Simulation summary

* Zn3Nd2Ge6 (Cmcm): r2SCAN imaginary dielectric function ε_2 (interband only) at 3 eV 23, imaginary dielectric function ε_2 (interband only) at 5 eV 8.9